Calculated properties

compound & space group & functional & remark & result \\
\hline
TbIn2Ga & No. 225 & PBEsol & another spin order may be lower & magnetic moment per formula unit 5.75 μB \\
Ba2CoSi2O7 & No. 113 & r2SCAN+U & - & net magnetic moment 0.00 μB/formula unit \\
Ca3TiCAs2 & No. 187 & PW91 & another spin order may be lower & total magnetic moment 1.15 μB per formula unit \\
Li3EuAg2 & No. 191 & r2SCAN & - & magnetic moment 7.5 μB/formula unit \\